DFT results

Q: What does r2SCAN+U and HSE06 give for monoclinic CoO6Sr2W?
A: The highest polar longitudinal frequency is 758 cm-1.

Q: What does DFT-r2SCAN give for CuCoGeS4 (Imma)?
A: The highest polar longitudinal frequency is 417 cm-1.

Q: What does DFT-r2SCAN give for α-BeO4S?
A: The highest polar longitudinal frequency is 1270 cm-1.

Q: What does DFT-r2SCAN give for Na3Ir(NO2)6 (R-3m)?
A: The highest polar longitudinal frequency is 1536 cm-1.

Q: What does r2SCAN and r2SCAN+rVV10 give for Ba2BiInS5 (Cmc21)?
A: The highest polar longitudinal frequency is 347 cm-1.

Task: estimate the DFT-r2SCAN result for LaAg(CO3)2 (C2/c).
Answer: highest polar longitudinal frequency 1596 cm-1

Q: What does r2SCAN and r2SCAN+rVV10 give for I2O2Pb3 (Pnma)?
A: The highest polar longitudinal frequency is 481 cm-1.

Task: estimate the DFT-r2SCAN result for maximum microcline (AlKO8Si3).
Answer: highest polar longitudinal frequency 1206 cm-1

Q: What does DFT-r2SCAN give for H6Li4Os (R-3c)?
A: The highest polar longitudinal frequency is 1710 cm-1.

Q: What does DFT-r2SCAN give for Al2O9Sr3W (P-3m1)?
A: The highest polar longitudinal frequency is 825 cm-1.

Q: What does DFT-r2SCAN give for Al2HgSe4 (Fd-3m)?
A: The highest polar longitudinal frequency is 367 cm-1.

Task: estimate the r2SCAN and r2SCAN+rVV10 result for CuZn2GaTe4 (I-42m).
Answer: highest polar longitudinal frequency 216 cm-1

Task: estimate the DFT-r2SCAN result for orthorhombic BaGeO3.
Answer: highest polar longitudinal frequency 839 cm-1

Task: estimate the r2SCAN and HSE06 result for Ca2InOsO6 (P21/c).
Answer: highest polar longitudinal frequency 737 cm-1

Q: What does DFT-r2SCAN give for PtSiTi (F-43m)?
A: The highest polar longitudinal frequency is 295 cm-1.

Task: estimate the r2SCAN and r2SCAN+rVV10 result for GePtSe3 (C2/m).
Answer: highest polar longitudinal frequency 308 cm-1